Task: estimate the PBEsol+DMFT result for a Sr2Ti2As2OF2(1 0 0) slab (I4/mmm) (4.0 Å thick film).
Answer: electronic heat capacity coefficient 23.256 mJ/(mol K²)

Task: estimate the r2SCAN+rVV10 result for K8SnSb4 (Fd-3m).
Answer: vibrational entropy S_vib at T = 50 K 108 J/(mol K), vibrational entropy S_vib at T = 100 K 269 J/(mol K), vibrational entropy S_vib at T = 200 K 473 J/(mol K), vibrational entropy S_vib at T = 298 K 599 J/(mol K), vibrational entropy S_vib at T = 600 K 823 J/(mol K) and vibrational entropy S_vib at T = 1000 K 988 J/(mol K)